First-principles data

Ca3Rh2As4 (C2/m) by DFT (r2SCAN) -> lightness in the CIE L*a*b* color space 76, CIELAB a* 1, CIE 1976 b* coordinate 4, chroma in the CIE L*a*b* colour space 4
Ca2Cu4Sn3Ge (P-4m2) by DFT (r2SCAN) -> lightness in the CIE L*a*b* color space 75, CIELAB a* 16, CIE 1976 b* coordinate 8, chroma in the CIE L*a*b* colour space 18
tetragonal Ti₂Te (I4/mmm, tetragonal) by DFT (r2SCAN) -> lightness in the CIE L*a*b* color space 77, CIELAB a* 3, CIE 1976 b* coordinate -3, chroma in the CIE L*a*b* colour space 5
monoclinic BaMgIn₁₁ (C2/m, monoclinic) by DFT (r2SCAN) -> lightness in the CIE L*a*b* color space 93, CIELAB a* 0.00, CIE 1976 b* coordinate -1, chroma in the CIE L*a*b* colour space 1
tetragonal Zr₅Si₂Sb (I4/mcm, tetragonal) by DFT (r2SCAN) -> lightness in the CIE L*a*b* color space 73, CIELAB a* -1, CIE 1976 b* coordinate 2, chroma in the CIE L*a*b* colour space 3
MgNi4P2 (R-3m) by DFT (r2SCAN) -> lightness in the CIE L*a*b* color space 78, CIELAB a* -1, CIE 1976 b* coordinate 0.00, chroma in the CIE L*a*b* colour space 1
orthorhombic La₄P₃S (Cmmm, orthorhombic) by r²SCAN+rVV10 -> lightness in the CIE L*a*b* color space 61, CIELAB a* -1, CIE 1976 b* coordinate 1, chroma in the CIE L*a*b* colour space 2
rhombohedral La₃Rh₂ (R-3c, rhombohedral) by DFT (r2SCAN) -> lightness in the CIE L*a*b* color space 75, CIELAB a* 0.00, CIE 1976 b* coordinate 1, chroma in the CIE L*a*b* colour space 1
rhombohedral Y₂RuGa₃ (R-3m, rhombohedral) by DFT (r2SCAN) -> lightness in the CIE L*a*b* color space 76, CIELAB a* 3, CIE 1976 b* coordinate 4, chroma in the CIE L*a*b* colour space 5
LaAuGa3 (Cmcm) by DFT (r2SCAN) -> lightness in the CIE L*a*b* color space 80, CIELAB a* 1, CIE 1976 b* coordinate 2, chroma in the CIE L*a*b* colour space 3
monoclinic SrPt₂InSn (P2₁/m, monoclinic) by DFT (r2SCAN) -> lightness in the CIE L*a*b* color space 84, CIELAB a* -2, CIE 1976 b* coordinate 9, chroma in the CIE L*a*b* colour space 9
Mg6Pd2Au (P-3m1) by DFT (r2SCAN) -> lightness in the CIE L*a*b* color space 88, CIELAB a* 1, CIE 1976 b* coordinate 4, chroma in the CIE L*a*b* colour space 4
SrCu5P2 (Immm) by DFT (r2SCAN) -> lightness in the CIE L*a*b* color space 63, CIELAB a* -5, CIE 1976 b* coordinate -10, chroma in the CIE L*a*b* colour space 11
orthorhombic Sr₂MgRh₂ (Immm, orthorhombic) by DFT (r2SCAN) -> lightness in the CIE L*a*b* color space 74, CIELAB a* 2, CIE 1976 b* coordinate 2, chroma in the CIE L*a*b* colour space 3
rhombohedral Ta₆Nb (R-3, rhombohedral) by DFT (r2SCAN) -> lightness in the CIE L*a*b* color space 69, CIELAB a* 10, CIE 1976 b* coordinate -4, chroma in the CIE L*a*b* colour space 11
cubic Ta₂MoCo (Fm-3m, cubic) by DFT (r2SCAN) -> lightness in the CIE L*a*b* color space 81, CIELAB a* -1, CIE 1976 b* coordinate 0.00, chroma in the CIE L*a*b* colour space 1